r2SCAN predicts that Mg3Pd3Ga in R-3m has an ε$_{2}$ at 3 eV excluding the intraband (Drude) term of 7.1 and an ε$_{2}$ at 5 eV excluding the intraband (Drude) term of 4.4.